| Crystal | Symmetry | Method | Vibrational entropy (50 K) [J/(mol K)] | Vibrational entropy (100 K) [J/(mol K)] | Vibrational entropy (200 K) [J/(mol K)] | Vibrational entropy (298 K) [J/(mol K)] | Vibrational entropy (600 K) [J/(mol K)] | Vibrational entropy (1000 K) [J/(mol K)] |
|---|---|---|---|---|---|---|---|---|
| PrOI | P4/nmm, No. 129 | r2SCAN+rVV10 | 15.6 | 39.9 | 76.2 | 101.4 | 150.6 | 188.1 |